When SrBi₂Se₄ [R3̄m] is calculated with HSE06 hybrid DFT, the computed monolayer bandgap Eg is 1.80 eV.

We ran r2SCAN+rVV10 on TaIrSe₄ [Pmn2₁] and found that its computed monolayer bandgap Eg is 0.41 eV and its computed monolayer bandgap with SOC is 0.33 eV.

When C₅H₇N₂O₃PZn [P2₁/c] is calculated with r2SCAN+rVV10, the computed monolayer bandgap Eg is 3.41 eV.

We ran HSE06 hybrid DFT on CaNp₂Cl₈ [C2/m] and found that its computed monolayer bandgap Eg is 3.58 eV.

When Li₂MnI₄ [I4̄2m] is calculated with HSE06 hybrid DFT, the computed monolayer bandgap Eg is 4.63 eV.

When ZrTeSe [P3m1] is calculated with HSE06 hybrid DFT, the computed monolayer bandgap Eg is 0.38 eV.